According to r2SCAN, Ca2Pt2Al3Sn (Cm) has a resistivity times mean free path along worst axis of 22.2 ×10⁻¹⁶ Ω m².

According to r2SCAN, the (111) surface plane of thiospinel CuIr₂S₄ (Cu termination above 3 S) has a work function of 5.62 eV.

According to r2SCAN, AgAu₆Zn₅ (Cmmm, orthorhombic) has a wavelength (dip in reflectance) of 520 nm and a reflectance (dip in reflectance) of 64 %.

According to HSE06, CsKCoBr₄ (P2₁/m, monoclinic) has a calculated least direct gap of 4.20 eV.

At the r²SCAN+rVV10 level, monoclinic ZrO₂ (110) with a PtSe₂ (0001) overlayer (remark: this method failed a lab check: work of separation) shows a work of separation of 0.46 J/m².

According to r2SCAN, K₂Cu₃RuF₁₂ (C2, monoclinic) has a distance to the next valence band of its spin of 0.58 eV.

According to PBEsol, Fe₄Ni₅ (I4/mmm, tetragonal) has a plasma energy (carriers by spin, majority) of 5.2 eV, a states at Fermi level (carriers by spin, majority) of 0.16 per eV per atom, an electron phonon coupling lambda (carriers by spin, majority) of 0.076, a transport electron phonon coupling (carriers by spin, majority) of 0.07, a plasma energy (carriers by spin, minority) of 2.0 eV and a states at Fermi level (carriers by spin, minority) of 0.92 per eV per atom.

According to r²SCAN+rVV10, SrCoSi (P4/nmm, tetragonal) has a mean Bader basin volume (Sr) of 25.3 Å³, a mean Bader basin volume (Co) of 14.7 Å³ and a mean Bader basin volume (Si) of 27.5 Å³.

At the r2SCAN level, La₈GaGe₂ (C2/m, monoclinic) shows an electrons per atom (filled shells, Ga 4p) of 2.1, a band centre from the Fermi level (filled shells, Ga 4p) of -1.38 eV, an electrons per atom (filled shells, Ge 4s) of 1.4, a band centre from the Fermi level (filled shells, Ge 4s) of -8.08 eV, an electrons per atom (filled shells, Ge 4p) of 2.8 and a band centre from the Fermi level (filled shells, Ge 4p) of -2.04 eV.

At the r2SCAN level, Mg₄PdIn₂ (Cmmm, orthorhombic) shows a states at the Fermi level per eV per atom of its element (Pd 4d) of 0.14, a states at the Fermi level per eV per atom of its element (In 5s) of 0.11 and a states at the Fermi level per eV per atom of its element (In 5p) of 0.46.

According to r²SCAN with hybrid band edges, amorphous Zr0.9Ta0.1O2.05 on 4H-SiC (remark: a learned potential made the glass; this method failed a lab check: barrier for electrons) has an electron barrier of 0.214 eV.

According to r²SCAN+rVV10, ordered ZnIn₃.₇₅Ga₀.₂₅ON₄ (P1, triclinic) has a volume of 14.5 Å³ per atom.